Hg<sub>2</sub>Pd<sub>5</sub>Sb in P4/mmm, No. 123; r2SCAN; magnetic moment per formula unit: 0.00 μB
AlMn<sub>2</sub>Pt in I-4m2, No. 119; r2SCAN; magnetic moment per formula unit: 0.00 μB
perovskite CrO<sub>3</sub>Sr; r2SCAN; magnetic moment per formula unit: 0.00 μB
MnNi<sub>3</sub> in Pmmn, No. 59; PBEsol; magnetic moment per formula unit: 4.43 μB
MnPRb in P4/nmm, No. 129; PBEsol+SOC (remark: other calculations of this phase find no net moment); magnetic moment per formula unit: 1.63 μB
TiPd4Cu3 in Im-3m; r2SCAN; magnetic moment per formula unit: 0.62 μB
LaNiSi<sub>3</sub> in I4mm, No. 107; r2SCAN; magnetic moment per formula unit: 0.00 μB
Rb<sub>5</sub>S<sub>5</sub>U in C2/m, No. 12; r2SCAN+rVV10; magnetic moment per formula unit: 0.00 μB